First-principles data

PET-OMat-S (machine-learned potential) predicts that Ti2Pt2InSb (I-42d) has a cell volume V (24 atoms) of 483.8 Å³ and a volume per atom of 20.16 Å³.
SevenNet-l3i5 (machine-learned potential) gives Ga2AlInO6 (R3) a cell volume V (hexagonal axes) of 312.1 Å³ and a number of formula units Z of 3.
r2SCAN meta-GGA gives Zr4NiPdGe2Si2 (Cm) a unit cell volume of 338.7 Å³ and a number of atoms in the cell of 20.
DFT (PBEsol) predicts that Sc2SiTe (R3m) has a unit cell volume (hexagonal axes, 12 atoms) of 268.7 Å³ and a volume per atom of 22.39 Å³.